DFT results

At the the study of adsorption in HSE06+D4 (starting from r²SCAN's structures) level, the (010) surface of CuBeGaSe3 in Cm (remark: at this coverage) shows an adsorption energy of hydrogen from HSE06 with the D4 dispersion correction of 0.84 eV.

According to the study of adsorption in HSE06+D4 (starting from r²SCAN's structures), the (1 1 0) face of WTe₃O₁₂ in P-1 has an adsorption energy of hydrogen from HSE06 with the D4 dispersion correction of -2.42 eV.

According to the study of adsorption in HSE06+D4 (starting from r²SCAN's structures), the (10-11) surface of Cr2UO6 in P-31m has an adsorption energy of hydrogen from HSE06 with the D4 dispersion correction of -1.09 eV, a HSE06-D4 adsorption energy of CH₃ of -0.90 eV and a HSE06-D4 adsorption energy of H relative to that of CH₃ of -0.19 eV.